First-principles data

r2SCAN+SOC gives holes in Na3AlAs2 (Ibam) a Seebeck coefficient at 900 K and a carrier concentration of 1e+18 cm⁻³ of 774 μV/K, a Seebeck coefficient at 900 K and a carrier concentration of 1e+19 cm⁻³ of 577 μV/K, a Seebeck coefficient at 900 K and a carrier concentration of 1e+20 cm⁻³ of 378 μV/K and a Seebeck coefficient at 900 K and a carrier concentration of 1e+21 cm⁻³ of 180 μV/K.
HSE06+SOC gives hole transport in monoclinic GeSeS (P2₁/c, #14) a Seebeck coefficient at 900 K and a carrier concentration of 1e+18 cm⁻³ of 768 μV/K, a Seebeck coefficient at 900 K and a carrier concentration of 1e+19 cm⁻³ of 570 μV/K, a Seebeck coefficient at 900 K and a carrier concentration of 1e+20 cm⁻³ of 374 μV/K and a Seebeck coefficient at 900 K and a carrier concentration of 1e+21 cm⁻³ of 190 μV/K.